DFT results

Formula  Symmetry  measured  Functional  Result
Mn2Rh2Al  I4/mmm  -  r²SCAN  density 8.27 g/cm³; energy above competing phases 24 meV/atom; cohesive energy 4.88 eV/atom; states at Fermi level 0.27 per eV per atom
tetragonal bismuth(V) fluoride  I4/m, #87  density = 5.4 g/cm³ (tetragonal)  r²SCAN  density 5.62 g/cm³; energy above competing phases -117 meV/atom; cohesive energy 3.05 eV/atom
lonsdaleite-type elemental tin  -  Sn (body-centred tetragonal, I41/amd): density = 7.28 g/cm³  GGA-PBEsol  density 5.682 g/cm³; mean distance to the nearest neighbour 2.821 Å; lattice constant a 4.603 Å; lattice constant c 7.561 Å; mean distance from the Sn site to its 4 nearest neighbours 2.824 Å
orthorhombic AuY  Pnma, #62  -  GGA-PBE  density 9.82 g/cm³; energy above competing phases 7 meV/atom; cohesive energy 4.51 eV/atom; states at Fermi level 0.85 per eV per atom